C6H6Cl2N2Pt [P21/c] | r2SCAN+rVV10 | cell volume V (68 atoms) 801.0 Å³
A15 V₃Au [#223] | MACE-MPA-0 (machine-learned potential) | unit cell volume (Z = 2) 116.9 Å³
SnGe [#44] | PET-OMAD-S (machine-learned potential) | unit-cell volume 570.8 Å³ | number of formula units Z 10 | volume per atom 28.54 Å³
GdScO₂ [#166] | DFT-PBEsol | unit cell volume (hexagonal axes, Z = 3) 203.6 Å³ | volume per atom 16.97 Å³
δ-niobium nitride | DFT-r2SCAN | volume of the unit cell (Z = 4) 85.84 Å³
BaSrGa₄O₈ [#216] | r2SCAN+D4 | unit cell volume 721.7 Å³ | number of formula units Z 4 | volume per atom 12.89 Å³
Ni₃AsO₆ [#10] | r2SCAN+U | cell volume V (Z = 2) 211.4 Å³
BaAg₂As₂ [#139] | PET-MAD-S 1.6 (machine-learned potential) | unit cell volume (10 atoms) 234.7 Å³
cadmium diphosphide [#98] | DFT-PBE | unit cell volume (Z = 4) 277.2 Å³
In₂AlGaS₄ [#121] | rVV10 | unit cell volume 382.1 Å³ | number of formula units Z 2
cubic Laves phase HfCo₂ | RPBE | unit cell volume (24 atoms) 335.8 Å³
Ga₄PAs₂Sb [#115] | DFT-PBEsol | unit cell volume 187.0 Å³ | number of formula units Z 1
Nb₆WIn [#200] | DFT-r2SCAN | conventional cell volume (8 atoms) 145.0 Å³
CsRb₂InP₂ [#72] | r2SCAN+rVV10 | conventional cell volume 847.9 Å³ | number of atoms in the cell 24 | volume per atom 35.33 Å³
ordered Mg₀.₅Zn₀.₅S [#115] | DFT (LDA) | cell volume V 80.58 Å³ | number of atoms in the cell 4
V7Fe3B8 [P6/mmm] | DFT-PBE | unit cell volume 164.9 Å³ | number of atoms in the cell 18
CaFe₂(SeO₃)₄ [#1] | r2SCAN+U | unit cell volume 260.1 Å³ | number of formula units Z 1 | volume per atom 13.69 Å³
MnRh₅Ag₂ [#139] | DFT-r2SCAN (remark: not the ground state) | unit cell volume 233.1 Å³ | number of atoms in the cell 16 | volume per atom 14.57 Å³
LiTa2O5 [Pmmn] | PBE+D3(BJ) | volume of the conventional unit cell 195.3 Å³ | number of formula units Z 2
Cu₈O₂SeS [#216] | AM05 | volume of the unit cell 790.3 Å³ | number of formula units Z 4
Pr₃P₂ [#166] | r2SCAN+rVV10 | unit cell volume (hexagonal axes, 15 atoms) 447.3 Å³
Sn₅Ta₄O₁₅ [#164] | DFT-r2SCAN | volume of the unit cell (Z = 1) 367.2 Å³ | volume per atom 15.30 Å³
BaCa₂ [#194] | DFT-r2SCAN | unit cell volume (12 atoms) 638.8 Å³
AuPSe [#29] | r2SCAN+rVV10 | unit cell volume (Z = 4) 264.8 Å³